Simulation summary

Ba2RbPCl2 (space group P-6m2) was studied in GGA-PBEsol, where its cell volume equals 208.4 Å³ and its number of atoms in the cell equals 6.

BiCaF6 (space group C2/m) was studied in DFT-LDA, where its cell volume (16 atoms) equals 222.2 Å³.

Within DFT-LDA, SnMgSTe (space group R3m) is found to have a cell volume (hexagonal axes, 12 atoms) of 288.2 Å³.

TiTaGe2Si2 (space group F222) was studied in r²SCAN, where its cell volume equals 361.9 Å³, its number of formula units Z equals 4 and its volume per atom equals 15.08 Å³.

Ga7InHg4O16 (space group R-3m) was studied in r²SCAN+rVV10, where its cell volume (hexagonal axes) equals 997.9 Å³ and its number of formula units Z equals 3.

Sn2Pb3Si3 (space group R3m) was studied in PET-MAD-S 1.6 (machine-learned potential), where its cell volume (hexagonal axes) equals 755.7 Å³, its number of atoms in the cell equals 24 and its volume per atom equals 31.49 Å³.

Within AM05, AgSbSe2 (space group P3m1) is found to have a cell volume (Z = 1) of 117.5 Å³.

Within GGA-PBE, Os2BaP2 (space group I4/mmm) is found to have a cell volume of 203.2 Å³ and a number of atoms in the cell of 10.

Within r²SCAN, EuIn2As2 (space group P63/mmc) is found to have a cell volume (Z = 2) of 278.3 Å³.

Sn2FeMn (space group Fm-3m) was studied in MS1, where its cell volume equals 297.5 Å³ and its number of formula units Z equals 4.

pyrite-type RuS2 was studied in r²SCAN, where its cell volume equals 179.4 Å³, its number of formula units Z equals 4 and its volume per atom equals 14.95 Å³.

MnLi2GeCl6 (space group R3) was studied in r²SCAN+U, where its cell volume (hexagonal axes) equals 641.4 Å³ and its number of formula units Z equals 3.